- CaFe2N3 (Cmc21): r2SCAN cell volume 299.5 Å³, number of atoms in the cell 24
- Sc2Si4O11 (No. 15): r2SCAN volume of the unit cell (Z = 4) 780.0 Å³
- α-quartz GeO2: MACE-MPA-0 (machine-learned potential) unit cell volume 129.3 Å³, number of formula units Z 3
- Hf4InGaC2 (P-6m2): r2SCAN volume of the conventional unit cell 135.2 Å³, number of formula units Z 1
- BaSeO3 (No. 11): r2SCAN cell volume (Z = 2) 174.9 Å³
- FeLiO2 (No. 12): PBEsol (remark: doubtful) cell volume (8 atoms) 63.65 Å³
- MoTiSr2BaO8 (No. 160): PBEsol unit cell volume (hexagonal axes, Z = 3) 601.6 Å³
- Be2BaAsP (No. 107): r2SCAN conventional cell volume (10 atoms) 189.3 Å³
- Zn3Be2Se5 (No. 160): MACE-MPA-0 (machine-learned potential) unit cell volume (hexagonal axes, Z = 3) 637.1 Å³, volume per atom 21.24 Å³
- ordered TaZr0.25Ti0.75Si (No. 12): HSE06 unit cell volume (24 atoms) 384.0 Å³, volume per atom 16.00 Å³
- C7H5ON (No. 2): r2SCAN+rVV10 volume of the unit cell (28 atoms) 286.4 Å³
- BiInTi6 (No. 187): SCAN+rVV10 volume of the unit cell 144.4 Å³, number of atoms in the cell 8
- CrLaSbO6 (No. 9): r2SCAN+U unit-cell volume 480.2 Å³, number of atoms in the cell 36
- Al2BeO4 (No. 227): PBE0 conventional cell volume (Z = 8) 453.0 Å³
- zinc-blende GaP: r2SCAN cell volume V (8 atoms) 161.9 Å³
- InHg2TlCl4 (No. 1): r2SCAN+rVV10 unit cell volume (8 atoms) 234.7 Å³
- Al4Co4Rh2Ru2Ti3Ta (No. 42): PBEsol unit-cell volume (64 atoms) 836.6 Å³, volume per atom 13.07 Å³
- AlNiSi (No. 64): r2SCAN volume of the unit cell (24 atoms) 326.6 Å³
- GaBaNaSe3 (No. 62): r2SCAN+rVV10 unit cell volume (48 atoms) 1340 Å³
- B3N2As (No. 42): GFN1-xTB (tight binding) cell volume 281.3 Å³, number of formula units Z 4
- W7CrB8 (No. 5): BEEF-vdW cell volume V 328.8 Å³, number of atoms in the cell 32
- Hf3BSe3 (No. 11): r2SCAN unit cell volume 281.7 Å³, number of formula units Z 2
- cubic NbKO3: PET-MAD-S 1.6 (machine-learned potential) cell volume V (Z = 1) 64.09 Å³
- NbMo3Se8 (No. 187): r2SCAN+D3(BJ) conventional cell volume (Z = 1) 249.0 Å³
- GeSe (No. 63): r2SCAN+rVV10 conventional cell volume 181.8 Å³, number of atoms in the cell 8
- Sc8AsP5Se2 (No. 71): HSE06 unit cell volume 614.1 Å³, number of atoms in the cell 32
- LaSc3O6 (R3): PBEsol cell volume (hexagonal axes) 374.8 Å³, number of formula units Z 3
- A15 Cr3Ge: HSE06 unit cell volume 92.12 Å³, number of atoms in the cell 8
- ZnRh3Sr2 (No. 166): HSE06 unit cell volume (hexagonal axes, Z = 3) 343.5 Å³, volume per atom 19.08 Å³
- Zn4AgMg5 (No. 123): r2SCAN unit-cell volume 175.0 Å³, number of formula units Z 1
- wurtzite GaN (No. 186): LDA volume of the conventional unit cell 45.98 Å³, number of formula units Z 2
- Zn5SSe4 (No. 119): PET-MAD-S 1.6 (machine-learned potential) unit cell volume 441.6 Å³, number of formula units Z 2